Compound  Symmetry  Method  Result
3R-copper aluminum dioxide  -  DFT-LDA  cell volume V (hexagonal axes) 115.3 Å³; number of formula units Z 3; volume per atom 9.612 Å³
Ba2LuBiO6  C2/m  BEEF-vdW  cell volume V (Z = 2) 322.8 Å³
Zn₃Hg₂S₅  No. 160  PET-OMAD-S (machine-learned potential)  cell volume V (hexagonal axes) 644.8 Å³; number of formula units Z 3
TaBi₂AsO₈  No. 13  DFT (PBEsol)  cell volume V 359.1 Å³; number of formula units Z 2
diamond cubic elemental silicon  -  SCAN  cell volume V (8 atoms) 159.9 Å³
TaK₂Br₆  No. 225  r2SCAN meta-GGA  cell volume V 1149 Å³; number of atoms in the cell 36; volume per atom 31.93 Å³
CoSbO4  I41md  r²SCAN+U  cell volume V 259.2 Å³; number of atoms in the cell 24; volume per atom 10.80 Å³
Sn₄AgCuZrHf  No. 25  MACE-MPA-0 (machine-learned potential)  cell volume V (Z = 1) 167.2 Å³
GaCuTa₄  No. 97  DFT (PBEsol)  cell volume V 193.1 Å³; number of formula units Z 2
Mn₃Mg₂S₂Te₃  No. 160  MACE-MPA-0 (machine-learned potential)  cell volume V (hexagonal axes) 868.7 Å³; number of formula units Z 3
Al3B4N6P  Imm2  MACE-MPA-0 (machine-learned potential)  cell volume V 241.2 Å³; number of formula units Z 2
Ca₃PBi  No. 187  DFT (PBE)  cell volume V 183.9 Å³; number of formula units Z 1